Simulation summary

Task: estimate the r²SCAN+rVV10 result for P₂Ti (Pnma, orthorhombic).
Answer: magnetic moment 0.00 μB per formula unit

Task: estimate the PBE+U result for SrGd2Pd6P6 (Immm).
Answer: net magnetic moment 0.00 μB/formula unit